tetragonal LaTi₂Ir₃ (space group P4/mmm); vdW-DF3-opt2; cell volume (6 atoms) 102.6 Å³
LaRhAs (space group I41md); r2SCAN; cell volume (Z = 4) 264.4 Å³
Ru3Ir4 (space group I4/mmm); PBEsol; cell volume 192.6 Å³; number of atoms in the cell 14
monoclinic In₂Al₂NP₃ (space group C2); PBEsol; cell volume (Z = 2) 314.8 Å³; volume per atom 19.68 Å³